First-principles data

[r²SCAN] tetragonal Cu2MgSiS4 (001) [I-42m], half a plane of Cu termination above 2 S: scalar surface stress ½ Tr f (positive if tensile) = -0.1 N/m
[r²SCAN] monoclinic CaCrOTe2 (20-1) [C2/m], half a plane of Te termination above half a plane of Cr, half a plane of Te and Te: scalar surface stress ½ Tr f (positive if tensile) = 0.3 N/m
[r²SCAN] orthorhombic YNiSn (001) [Pnma], Y termination above NiSn: scalar surface stress ½ Tr f (positive if tensile) = 2.0 N/m
[r²SCAN] CoPt2 [I4/mmm], (101) surface, ending in half a plane of Co over Pt: scalar surface stress ½ Tr f (positive if tensile) = 1.8 N/m
[r²SCAN+rVV10] Bi3SeS3 [P21/m], (001) surface, ending in Bi over 2 S: scalar surface stress ½ Tr f (positive if tensile) = 0.3 N/m
[r²SCAN] Zr10Si7 [P-31m], (0001) surface, ending in half a plane of Zr over Zr3Si3: scalar surface stress ½ Tr f (positive if tensile) = 1.0 N/m